DFT results

copper aluminium diselenide (CuAlSe2) (R-3m); r2SCAN meta-GGA; Hill-averaged shear modulus GH: 19.44 GPa; E_VRH: 53.17 GPa; second-order elastic constant C11: 98.51 GPa; second-order elastic constant C12: 29.10 GPa; second-order elastic constant C13: 36.22 GPa
In2PN (P-4m2); PET-OMAD-S (machine-learned potential); Hill-averaged shear modulus GH: 39.48 GPa; E_VRH: 103.5 GPa; max. Γ phonon freq. (computed cell): 473.0 cm⁻¹; mixing energy relative to InP and InN in the F-43m structure: 131.9 meV/atom; Poisson's ratio (Hill): 0.311; longitudinal sound speed in the polycrystalline material: 5.026 km s⁻¹
Fe7PtMnNi5 (P4mm); MACE-MPA-0 (machine-learned potential); Hill-averaged shear modulus GH: 86.29 GPa; E_VRH: 222.2 GPa; second-order elastic constant C11: 318.0 GPa; second-order elastic constant C12: 63.80 GPa; second-order elastic constant C13: 136.0 GPa; second-order elastic constant C33: 263.7 GPa
ordered In0.5Al0.5N (P3m1), +1.6% equibiaxial strain in (0001); DFT (PBEsol); Hill-averaged shear modulus GH: 74.63 GPa; E_VRH: 191.7 GPa; second-order elastic constant C11: 244.3 GPa; second-order elastic constant C12: 93.85 GPa; second-order elastic constant C13: 89.96 GPa
ordered K2Te0.25Se0.75 (Pm-3m); PBEsol+D3(BJ); Hill-averaged shear modulus GH: 8.74 GPa; E_VRH: 23.17 GPa; max. Γ phonon freq. (computed cell): 170.8 cm⁻¹; mixing energy relative to K2Te and K2Se in the Fm-3m structure: 6.956 meV/atom; Poisson's ratio (Hill): 0.326; longitudinal sound speed in the polycrystalline material: 3.603 km s⁻¹
ordered Sc0.5Al0.5N (P3m1); DFT (PBEsol); Hill-averaged shear modulus GH: 62.51 GPa; E_VRH: 166.3 GPa; second-order elastic constant C11: 271.4 GPa; second-order elastic constant C12: 125.8 GPa; second-order elastic constant C13: 133.1 GPa
cubic lithium sulphide; DFT (PBEsol); Hill-averaged shear modulus GH: 33.69 GPa; E_VRH: 80.00 GPa; second-order elastic constant C11: 86.41 GPa; second-order elastic constant C12: 20.78 GPa; second-order elastic constant C44: 34.28 GPa; Poisson's ratio (Hill): 0.187
MgTe (F-43m); DFT (PBEsol); Hill-averaged shear modulus GH: 11.66 GPa; E_VRH: 31.62 GPa; second-order elastic constant C11: 45.85 GPa; second-order elastic constant C12: 31.80 GPa; second-order elastic constant C44: 16.38 GPa; max. Γ phonon freq. (computed cell): 281.4 cm⁻¹
ordered Cs0.25Rb0.75I (Pm-3m); PET-OMAD-S (machine-learned potential); Hill-averaged shear modulus GH: 4.45 GPa; E_VRH: 11.50 GPa; max. Γ phonon freq. (computed cell): 78.59 cm⁻¹; mixing energy relative to RbI and CsI in the Fm-3m structure: 5.795 meV/atom; Poisson's ratio (Hill): 0.292; longitudinal sound speed in the polycrystalline material: 2.027 km s⁻¹
FeSi-type ruthenium monosilicide (P2_13); DFT (PBEsol); Hill-averaged shear modulus GH: 111.4 GPa; E_VRH: 287.9 GPa; second-order elastic constant C11: 332.1 GPa; second-order elastic constant C12: 180.8 GPa; second-order elastic constant C44: 144.2 GPa
NaInSe2 (R-3m), at 4 gigapascals; DFT (PBEsol); Hill-averaged shear modulus GH: 32.18 GPa; E_VRH: 81.95 GPa; second-order elastic constant C11: 114.5 GPa; second-order elastic constant C12: 41.96 GPa; second-order elastic constant C13: 39.51 GPa
HfZrCl4F4 (P2); SevenNet-l3i5+D3(BJ) (machine-learned potential); Hill-averaged shear modulus GH: 4.90 GPa; E_VRH: 12.55 GPa